{"compound": "La-Ir-Ga compound LaIrGa6", "space_group": "P4/mmm", "method": "DFT (r2SCAN)", "intraband plasma frequency [eV]": 4.94, "rms electron group velocity at EF [×10⁵ m/s]": 7.21, "figure of merit ρ0λ [×10⁻¹⁶ Ω m²]": 15.3, "minimum plasma energy ħω_p [eV]": 4.24, "ωp,max [eV]": 5.25, "ρ × λ (best axis) [×10⁻¹⁶ Ω m²]": 13.3}
{"compound": "BaPd6Ga4", "space_group": "P-6m2", "method": "DFT (r2SCAN)", "intraband plasma frequency [eV]": 3.65, "rms electron group velocity at EF [×10⁵ m/s]": 4.61, "figure of merit ρ0λ [×10⁻¹⁶ Ω m²]": 19.0, "minimum plasma energy ħω_p [eV]": 3.57, "ωp,max [eV]": 3.81, "ρ × λ (best axis) [×10⁻¹⁶ Ω m²]": 16.2}
{"compound": "Ca2EuIrO6 (calcium europium iridium oxide)", "space_group": "R-3", "method": "DFT (r2SCAN)", "intraband plasma frequency [eV]": 1.12, "rms electron group velocity at EF [×10⁵ m/s]": 1.38, "figure of merit ρ0λ [×10⁻¹⁶ Ω m²]": 63.8, "minimum plasma energy ħω_p [eV]": 1.02, "ωp,max [eV]": 1.30, "ρ × λ (best axis) [×10⁻¹⁶ Ω m²]": 48.6}
{"compound": "Ti4GaC2P", "space_group": "P-6m2", "method": "DFT (r2SCAN)", "intraband plasma frequency [eV]": 3.96, "rms electron group velocity at EF [×10⁵ m/s]": 3.91, "figure of merit ρ0λ [×10⁻¹⁶ Ω m²]": 12.8, "minimum plasma energy ħω_p [eV]": 2.66, "ωp,max [eV]": 4.48, "ρ × λ (best axis) [×10⁻¹⁶ Ω m²]": 10.3}
{"compound": "Mg-Au-Zn compound Mg3AuZn8", "space_group": "R3m", "method": "DFT (r2SCAN)", "intraband plasma frequency [eV]": 5.26, "rms electron group velocity at EF [×10⁵ m/s]": 8.48, "figure of merit ρ0λ [×10⁻¹⁶ Ω m²]": 15.9, "minimum plasma energy ħω_p [eV]": 5.17, "ωp,max [eV]": 5.44, "ρ × λ (best axis) [×10⁻¹⁶ Ω m²]": 15.2}
{"compound": "ScNi2B2 (scandium nickel boride)", "space_group": "C2/c", "method": "DFT (r2SCAN)", "intraband plasma frequency [eV]": 3.34, "rms electron group velocity at EF [×10⁵ m/s]": 2.96, "figure of merit ρ0λ [×10⁻¹⁶ Ω m²]": 14.4, "minimum plasma energy ħω_p [eV]": 2.72, "ωp,max [eV]": 3.74, "ρ × λ (best axis) [×10⁻¹⁶ Ω m²]": 12.8}
{"compound": "Zr2Ir3Pt3", "space_group": "Pmmm", "method": "DFT (r2SCAN)", "intraband plasma frequency [eV]": 4.93, "rms electron group velocity at EF [×10⁵ m/s]": 5.26, "figure of merit ρ0λ [×10⁻¹⁶ Ω m²]": 11.5, "minimum plasma energy ħω_p [eV]": 4.30, "ωp,max [eV]": 5.40, "ρ × λ (best axis) [×10⁻¹⁶ Ω m²]": 9.57}
{"compound": "YPtSi3 (yttrium platinum silicide)", "space_group": "I4mm", "method": "DFT (r2SCAN)", "intraband plasma frequency [eV]": 5.01, "rms electron group velocity at EF [×10⁵ m/s]": 7.56, "figure of merit ρ0λ [×10⁻¹⁶ Ω m²]": 15.9, "minimum plasma energy ħω_p [eV]": 3.59, "ωp,max [eV]": 5.58, "ρ × λ (best axis) [×10⁻¹⁶ Ω m²]": 13.5}
{"compound": "Zr-Pd compound Zr5Pd", "space_group": "P4/mmm", "method": "DFT (r2SCAN)", "intraband plasma frequency [eV]": 4.06, "rms electron group velocity at EF [×10⁵ m/s]": 3.60, "figure of merit ρ0λ [×10⁻¹⁶ Ω m²]": 11.5, "minimum plasma energy ħω_p [eV]": 2.83, "ωp,max [eV]": 4.55, "ρ × λ (best axis) [×10⁻¹⁶ Ω m²]": 9.31}
{"compound": "Ti-Ta compound Ti3Ta", "space_group": "Pmm2", "method": "DFT (r2SCAN)", "intraband plasma frequency [eV]": 3.97, "rms electron group velocity at EF [×10⁵ m/s]": 3.03, "figure of merit ρ0λ [×10⁻¹⁶ Ω m²]": 10.3, "minimum plasma energy ħω_p [eV]": 3.34, "ωp,max [eV]": 4.47, "ρ × λ (best axis) [×10⁻¹⁶ Ω m²]": 8.07}
{"compound": "Sr-Mg-Ga compound SrMg2Ga", "space_group": "P4/nmm", "method": "DFT (r2SCAN)", "intraband plasma frequency [eV]": 3.84, "rms electron group velocity at EF [×10⁵ m/s]": 5.76, "figure of merit ρ0λ [×10⁻¹⁶ Ω m²]": 20.7, "minimum plasma energy ħω_p [eV]": 1.92, "ωp,max [eV]": 4.51, "ρ × λ (best axis) [×10⁻¹⁶ Ω m²]": 15.3}
{"compound": "Ir3S4 (iridium sulfide)", "space_group": "C2/m", "method": "DFT (r2SCAN)", "intraband plasma frequency [eV]": 1.43, "rms electron group velocity at EF [×10⁵ m/s]": 2.85, "figure of merit ρ0λ [×10⁻¹⁶ Ω m²]": 72.5, "minimum plasma energy ħω_p [eV]": 1.22, "ωp,max [eV]": 1.64, "ρ × λ (best axis) [×10⁻¹⁶ Ω m²]": 57.4}
{"compound": "Sc3Ni2", "space_group": "P-3m1", "method": "DFT (r2SCAN)", "intraband plasma frequency [eV]": 3.73, "rms electron group velocity at EF [×10⁵ m/s]": 4.42, "figure of merit ρ0λ [×10⁻¹⁶ Ω m²]": 16.0, "minimum plasma energy ħω_p [eV]": 3.59, "ωp,max [eV]": 3.99, "ρ × λ (best axis) [×10⁻¹⁶ Ω m²]": 14.5}
{"compound": "Ba2Ga5Ge (barium gallium germanide)", "space_group": "Cmcm", "method": "DFT (r2SCAN)", "intraband plasma frequency [eV]": 2.42, "rms electron group velocity at EF [×10⁵ m/s]": 4.34, "figure of merit ρ0λ [×10⁻¹⁶ Ω m²]": 39.8, "minimum plasma energy ħω_p [eV]": 2.12, "ωp,max [eV]": 2.91, "ρ × λ (best axis) [×10⁻¹⁶ Ω m²]": 30.6}
{"compound": "Cr-Ru-Rh compound Cr5RuRh6", "space_group": "Immm", "method": "DFT (r2SCAN)", "intraband plasma frequency [eV]": 3.94, "rms electron group velocity at EF [×10⁵ m/s]": 2.92, "figure of merit ρ0λ [×10⁻¹⁶ Ω m²]": 10.9, "minimum plasma energy ħω_p [eV]": 3.75, "ωp,max [eV]": 4.21, "ρ × λ (best axis) [×10⁻¹⁶ Ω m²]": 9.28}
{"compound": "Ca3GaO", "space_group": "Pm-3m", "method": "DFT (r2SCAN)", "intraband plasma frequency [eV]": 2.66, "rms electron group velocity at EF [×10⁵ m/s]": 4.53, "figure of merit ρ0λ [×10⁻¹⁶ Ω m²]": 34.1}